Simulation summary

TaMnFeAl (F$\bar{4}$3m) by r²SCAN → interband ε2 (3 eV) 17, interband ε2 (5 eV) 11